Calculated properties

With r2SCAN+rVV10 shifted to the HSE06 gap, we obtain for CaGeSe2 (Pm) a calculated absorption edge offset above E_g of 0.01 eV, a direct absorption onset at α = 10 μm⁻¹ of 1.67 eV, an α_dir(589 nm) of 18 per μm and a theoretical maximum power conversion efficiency of a 0.5 μm thick solar cell from direct absorption of 32.8 %.
With r2SCAN, we obtain for VWMo2 (Fm-3m) a formation energy of -0.11 eV atom⁻¹.
With r2SCAN, we obtain for Ti2WSi6 (C222) a calculated SOC-corrected band gap of 0.00 eV.
Calculations on Zr2TiNi (P4mm) with r2SCAN yield a Fermi-level DOS projected onto Zr 4d orbitals (per eV per Zr atom) of 1.01, a Fermi-level DOS projected onto Ti 3d orbitals (per eV per Ti atom) of 1.00 and a Fermi-level DOS projected onto Ni 3d orbitals (per eV per Ni atom) of 0.55.